First-principles data

Formula	Symmetry	Functional	Result
B1 magnesium sulphide	-	DFT (PBE)	cell volume V 142.5 Å³; number of atoms in the cell 8
Cu2 Zn1 Zr1	Fm3̄m	HSEsol	unit cell volume 231.0 Å³; number of atoms in the cell 16
H6 Li1 Mn2 Re1	Fm3̄m	r²SCAN+rVV10	unit cell volume 315.2 Å³; number of formula units Z 4
Ag1 Ca1 In1 Zn1	F4̄3m	r2SCAN meta-GGA	cell volume V (Z = 4) 333.9 Å³; volume per atom 20.87 Å³
Al3B2P5O20	P21	r2SCAN meta-GGA	unit cell volume (Z = 2) 779.4 Å³
TaRh2Co	Ama2	PET-OMat-S (machine-learned potential)	unit-cell volume 223.2 Å³; number of formula units Z 4
lanthanum aluminum germanide	I4₁md	r2SCAN meta-GGA	unit cell volume (12 atoms) 282.1 Å³
Ba2 Bi1 Nb1 O6	C2/m	r2SCAN meta-GGA	volume of the unit cell (20 atoms) 315.4 Å³